crystal & space group & theory & remark & result \\
\hline
HfTi3N4 & Pm-3m & PBEsol + spin-orbit coupling & - & λep 0.75; share of the total EPC constant due to the three lowest-frequency phonon branches 19 %; superconducting Tc 10 K; anisotropic superconducting transition temperature 11 K; McMillan superconducting critical temperature 11 K; Tc (Allen-Dynes) 12 K \\
CeKSiS₄ & P2₁ & r²SCAN+rVV10 and HSE06 & signs depend on the cell's orientation & piezoelectric tensor component e14 -0.02 C/m²; piezoelectric tensor component e16 -0.06 C/m²; piezoelectric tensor component e21 0.30 C/m²; piezoelectric tensor component e22 0.91 C/m²; piezoelectric tensor component e23 -0.07 C/m²; piezoelectric tensor component e25 -0.02 C/m² \\